Formula; Space group; Case; Theory; Result
K2Fe(SO4)2·6H2O; P21/c, no. 14; (010) facet, outermost layer O, subsurface H, from the bulk band edges; r2SCAN+U; surface electron affinity 1.2 eV
Hg3TeS2F6; P-3m1, no. 164; -; HSE06; calculated band gap 2.5 eV
Ta2MoTe6; C2/m, no. 12; -; r2SCAN+rVV10; "elastic constant (C11) 51.1 GPa; elastic constant (C12) 14.1 GPa; elastic constant (C13) 36.5 GPa; elastic constant (C22) 118 GPa; elastic constant (C23) 19.8 GPa; elastic constant (C33) 71.7 GPa"
WMoCuAl9; P312, no. 149; -; MACE-MPA-0 (machine-learned potential); lowest optical phonon at the zone centre (negative if imaginary) 100.0 cm⁻¹
Tl2Pt3SnS6; P-3m1; -; r2SCAN; "electron density of states mass 0.66 m_e; effective density of conduction states at 300 K 1.3e+19 per cm³; distance to the next conduction band 0.98 eV; hole mass 1.7 m_e; hole density of states mass 9.2 m_e; effective density of valence states at 300 K 7e+20 per cm³"
ScHf3Si4; Pm, no. 6; -; r2SCAN; elastic constant (C46) -1.2 GPa
trigonal Si3N4(10-10) with a body-centered cubic Nb(110) overlayer; -; -; r2SCAN+rVV10; "shortest distance across 2.15 Å; interface dipole -1.16 eV"
BiGa3(BO3)4; R32, no. 155; temperature: 600 K; r2SCAN; "lattice thermal conductivity (a) 3.2 W/(m K); lattice thermal conductivity (b) 3.2 W/(m K); lattice thermal conductivity (c) 3.3 W/(m K)"
D022 TiAl3; -; -; r2SCAN; volume 16 Å³/atom
ErP; Fm-3m, no. 225; (100) facet, outermost layer ErP, subsurface ErP; r2SCAN; tensile surface stress averaged over directions 1.5 N/m
FrAgCl2; Cmcm, no. 63; -; r2SCAN+rVV10; "field gradient Vzz (Fr) 5.73 ×10²¹ V/m²; field gradient's asymmetry (Fr) 0.55; field gradient Vzz (Ag) 4.35 ×10²¹ V/m²; field gradient's asymmetry (Ag) 0.78"
Hg2SnSiAs4; I-4, no. 82; -; r2SCAN; "lattice constant a 6.034 Å; lattice constant c 11.54 Å"